Computed values

| Formula | Symmetry | Method | Remark | Result |
|---|---|---|---|---|
| CuAuTe | #63 | GGA-PBE | doubtful: it relaxed to a cell whose proportions differ from the given one's by over 8% | unit cell volume 286.7 Å³; number of formula units Z 4 |
| PdNi₆Al | #123 | PET-OMat-S (machine-learned potential) | - | unit cell volume (Z = 1) 92.88 Å³ |
| B2 YIr | #221 | PET-OMAD-S (machine-learned potential) | - | unit cell volume (2 atoms) 38.73 Å³; volume per atom 19.37 Å³ |
| NbWB | #63 | GGA-PBEsol | - | unit cell volume (Z = 4) 152.5 Å³; volume per atom 12.71 Å³ |
| NaNbO3 | P2/m | GGA-PBE | - | unit cell volume 132.1 Å³; number of atoms in the cell 10 |
| Ca₂CuZn₃ | #166 | TPSS | - | unit cell volume (hexagonal axes) 338.6 Å³; number of atoms in the cell 18; volume per atom 18.81 Å³ |
| Nb₂WTaO₈ | #47 | GGA-PBEsol | - | unit cell volume 138.0 Å³; number of atoms in the cell 12 |
| ideal beta-cristobalite germanium(IV) oxide | #227 | PET-MAD-S 1.6+D3(BJ) (machine-learned potential) | - | unit cell volume 493.5 Å³; number of formula units Z 8 |
| Hf₂Ti₄AgSb | #6 | PET-OMat-S (machine-learned potential) | - | unit cell volume (8 atoms) 150.0 Å³ |
| CsCl-type LiTl | - | r²SCAN | - | unit cell volume (Z = 1) 40.94 Å³; volume per atom 20.47 Å³ |
| Pb7S5Se2 | R-3m | B3LYP+SOC | - | unit cell volume (hexagonal axes) 1210 Å³; number of atoms in the cell 42 |
| Hf₆Ag₅Au | #35 | N12 | - | unit cell volume 454.6 Å³; number of formula units Z 2; volume per atom 18.94 Å³ |
| Sc₂InGaAl₂N₆ | #5 | MACE-MPA-0 (machine-learned potential) | - | unit cell volume 252.2 Å³; number of formula units Z 2 |
| CdZnSe₂ | #31 | Stillinger-Weber (force field) | - | unit cell volume 200.9 Å³; number of atoms in the cell 8; volume per atom 25.11 Å³ |
| Ca2BiNbO6 | C2/m | HSE | - | unit cell volume 277.3 Å³; number of atoms in the cell 20 |
| InGaAlP₃ | #186 | PET-MAD-S 1.6 (machine-learned potential) | - | unit cell volume (Z = 2) 265.6 Å³ |
| KLiSe | P4/nmm | PBEsol+D3(BJ) | - | unit cell volume 133.6 Å³; number of atoms in the cell 6 |
| V7O3 | C2/m | r²SCAN | - | unit cell volume 221.0 Å³; number of atoms in the cell 20; volume per atom 11.05 Å³ |
| Li₃InAl₂Te₆ | #82 | GGA-PBEsol | - | unit cell volume (48 atoms) 1461 Å³; volume per atom 30.43 Å³ |
| Cs3Fe2F9 | P63/mmc | PBE+U | - | unit cell volume (Z = 2) 550.5 Å³ |
| Sr2PaP3 | C2/m | r2SCAN+rVV10 | - | unit cell volume 638.9 Å³; number of formula units Z 4 |
| SnGeSi14 | P-4m2 | GGA-PBE | - | unit cell volume 343.1 Å³; number of atoms in the cell 16; volume per atom 21.44 Å³ |
| Mg2BrI3 | Pm | r2SCAN+D3(BJ) | - | unit cell volume 196.0 Å³; number of formula units Z 1; volume per atom 32.67 Å³ |
| BaMnN₃ | #63 | HSE | - | unit cell volume 289.7 Å³; number of formula units Z 4; volume per atom 14.49 Å³ |